HSE gives trigonal PdZrTe2 in P3m1 a computed E_g (direct) of 1.15 eV, a computed E_g (with SOC) of 0.46 eV and a computed minimum direct band gap with spin-orbit coupling of 1.09 eV.
HSE gives triclinic Tl2(IO3)3 in P-1 a computed E_gap of 3.0 eV.
r²SCAN+rVV10 gives orthorhombic RbLiNp2Se4 in Cmcm an E above hull of 0.0 meV/atom, a cohesive energy E_c of 4.64 eV/atom, a density of 6.46 g/cc and an energy of formation including the spin-orbit interaction of -1.659 eV/atom.
r²SCAN gives CaAs2O6 in P-31m a phonon free energy F_ph(50 K) of 81 meV/atom, a phonon free energy F_ph(100 K) of 80 meV/atom, a phonon free energy F_ph(200 K) of 74 meV/atom, a phonon free energy F_ph(298 K) of 62 meV/atom, a phonon free energy F_ph(600 K) of -8 meV/atom and a phonon free energy F_ph(1000 K) of -155 meV/atom.
r²SCAN gives cubic GdNiSb in F-43m (absolute temperature 300 K) a frequency below which phonons contribute 50% of κ_L in 100 nm grains of 86 cm-1 and a frequency below which phonons contribute 90% of κ_L in 100 nm grains of 139 cm-1.
r²SCAN+rVV10 gives monoclinic La6SnP2Se3 in C2/m a mean imaginary part of the interband dielectric function from 800 to 2500 nm of 5.8.
r²SCAN shifted to the HSE06 gap predicts that Sr3(PO4)2 in P21/c has a threshold energy for direct absorption of 1 per micrometer of 7.38 eV, a computed absorption threshold measured from the band-gap energy of 1.27 eV, a threshold energy for direct absorption of 10 per micrometer of 7.96 eV, a direct absorption coefficient at 589 nm of 0.00 per μm and a η_max of an ideal 0.5 μm thick solar cell (direct transitions only) of 0.0 %.
r²SCAN+U predicts that double perovskite Sr2CoTeO6 has a cell volume per atom of 13 Å^3/atom.
Boltzmann equation in PET-MAD, on a structure that the potential relaxed and DFT didn't predicts that tetragonal AgCd2InS4 in I-42m (temperature: 300) has a directionally averaged lattice contribution to the thermal conductivity at room temperature (MLFF + BTE) of 1.16 W/m-K, a lattice contribution to the thermal conductivity at room temperature, maximum over all directions (Boltzmann transport, machine-learnt potential) of 1.18 W/m-K, a κ_L along the lowest-κ direction at room temperature (MLIP, BTE) of 1.15 W/m-K, a lattice thermal conductivity anisotropy ratio κ_max/κ_min at room temperature (BTE, machine-learned potential) of 1.03, a directionally averaged lattice thermal conductivity κ_L of the isotopically pure crystal at room temperature from the phonon BTE with an ML potential of 1.17 W/m-K and a mode-averaged relative phonon linewidth ⟨Γ/ω⟩ (MLFF + BTE, 300 K) of 3.24 %.
r²SCAN gives rhombohedral BaAgAu2 in R-3m a Ba 5p electron count per atom (filled states) of 6.0, a barycentre of the filled part of the Ba 5p band referenced to the Fermi energy of -13.79 eV, an Ag 4d electron count per atom (filled states) of 9.9, a barycentre of the filled part of the Ag 4d band referenced to the Fermi energy of -4.53 eV, an Au 5d electron count per atom (filled states) of 9.8 and a barycentre of the filled part of the Au 5d band referenced to the Fermi energy of -4.19 eV.
r²SCAN predicts that Y2BiO2 in I4/mmm has an E_f of -2.9 eV/atom.
rev-vdW-DF2 predicts that orthorhombic Ge2SeS in Pmc21 has a density of 4.78 g/cc and an energy above the convex hull of competing phases of 9 meV/atom.
SCAN gives rhombohedral LaNiCu2 in R-3m a cell volume per atom of 18 Å^3/atom.
r²SCAN predicts that K2BaPu2O7 in I4/mmm has a net spin moment of 0.0 μ_B/atom.
GGA-PBEsol predicts that rhombohedral Ga4AlN2As3 in R3m (uniaxial ε_[1-100] = +2%, ε_⊥ = 0) has a computed E_gap of 0.0 eV.
r²SCAN + spin-orbit coupling gives Bi2Te3-type In2Te3 in R-3m (remark: The undoped crystal's own electrons and holes change the coefficient by 10 μV/K or more up to 10²¹ per cm³ at 300 K, up to 10²¹ at 600 K and up to 10²¹ at 900 K, and the second set's often at heavier doping and lower temperature too. Those values hang on the overlap, and on giving electrons and holes the same relaxation time. r2SCAN can close a real gap. HSE06 gives these bands no gap) a relaxation-time-normalized electrical conductivity of the undoped crystal at room temperature of 120 ×10¹⁸ per Ω m s, a relaxation-time-normalized electrical conductivity of the undoped crystal at 600 K of 120 ×10¹⁸ per Ω m s and a relaxation-time-normalized electrical conductivity of the undoped crystal at 900 K of 120 ×10¹⁸ per Ω m s.